DFT results

## Nb2Mo3N5 (P-6m2)
DFT (PBEsol) results
unit cell volume (Z = 1): 102.0 Å³
volume per atom: 10.20 Å³

## monoclinic Be5ZnO6 (Cm)
PBE+D3(BJ) results
unit cell volume: 183.4 Å³
number of atoms in the cell: 24
volume per atom: 7.641 Å³

## monoclinic LaSc2In3Te6 (Cm)
r²SCAN+SOC results
unit cell volume: 806.1 Å³
number of atoms in the cell: 24

## cubic MnCoPtAl (F-43m)
r2SCAN meta-GGA results
unit cell volume (16 atoms): 211.8 Å³
volume per atom: 13.24 Å³

## trigonal Si6CGe5 (P3m1)
GFN1-xTB (tight binding) results
unit cell volume (12 atoms): 251.3 Å³

## trigonal InGa2As3 (P3m1)
RPBE results
unit cell volume: 159.3 Å³
number of formula units Z: 1

## Mo2Pd10Cu3Ag (Amm2)
r2SCAN meta-GGA results
unit cell volume (Z = 2): 462.0 Å³
volume per atom: 14.44 Å³

## hexagonal Ba2Zn2SiGe (P-6m2)
DFT (PBEsol) results
unit cell volume: 157.5 Å³
number of atoms in the cell: 6
volume per atom: 26.25 Å³

## Nd2Mg (Cmcm)
r2SCAN meta-GGA results
unit cell volume (12 atoms): 382.0 Å³

## monoclinic manganese pyrovanadate (Mn2V2O7) (C2/m)
DFT (PBEsol) results
unit cell volume (Z = 2): 264.5 Å³

## MgZn2Ti3O8 (C2/m)
r²SCAN+U results
unit cell volume (Z = 2): 304.4 Å³

## Pb3Hf2O7 (I4/mmm)
r2SCAN meta-GGA results
unit cell volume: 357.8 Å³
number of atoms in the cell: 24